Crystal; Space group; Method; Fermi-level density of states [per eV per atom]
Ba₂Sr₃Zn₇; P6̄2m; r²SCAN; 0.69
FeMn₂; I4/mmm; r²SCAN; 0.93
B₃ScV; Cmcm; r²SCAN; 0.38
Ag₃AuBa₂Zn₄; P4̄m2; r²SCAN; 0.42
Pd₃RhSc₄; P4/mmm; r²SCAN; 0.58
Pd₆TaV; P4/mmm; r²SCAN; 0.34
Ba₂Bi₄PdPt; Amm2; r2SCAN+rVV10; 0.34
FeIr₆Zn; P4/mmm; r²SCAN; 0.81
AuCu3-type In₃Y; Pm3̄m; r²SCAN; 0.49
Au₄CaIn₂Zn; R3̄m; r²SCAN; 0.30
B₂TaZr; Amm2; r²SCAN; 0.31
As₂Ni₃Zr; C2/m; r²SCAN; 0.49
Ca2CuIn3; Cm; r²SCAN; 0.42
strontium monosilicide; Cmcm; r²SCAN; 0.42
ordered MoTe₀.₅Se₀.₅S; P3m1; r2SCAN+rVV10; 0.068
CsO₈Sn₄; I4/m; r²SCAN; 0.093
C₂CaNi; Amm2; r²SCAN; 0.088
Al₇Au₃Ca; R3̄c; r²SCAN; 0.41
AsLa₆Se₅; C2/m; r2SCAN+rVV10; 0.54
Ag₃F₈Rh; C222; r²SCAN; 0.25
Cu₅Mg; Cmmm; r²SCAN; 0.29
Mg₅RuZn₆; Cmmm; r²SCAN; 0.32
NiPdZr; C2/m; r²SCAN; 0.64
La₆Mg₂₃Te; Fm3̄m; r²SCAN; 0.60